Computed values

* orthorhombic AgCrGeS<sub>3</sub> [Cmcm]: DFT (r2SCAN) magnetic moment per formula unit 0.00 μB
* orthorhombic BaGd<sub>3</sub>Pt<sub>4</sub> [Pmmn]: DFT (r2SCAN) (remark: the magnetic order is undecided) net magnetic moment 21.93 μB per formula unit
* tetragonal LaNi<sub>2</sub>P<sub>4</sub> [I4/mmm]: DFT (r2SCAN) magnetic moment 0.00 μB per formula unit
* tetragonal BaMo<sub>6</sub>O<sub>12</sub> [I4/m]: hybrid DFT (HSE06) total spin moment per formula unit 0.00 μB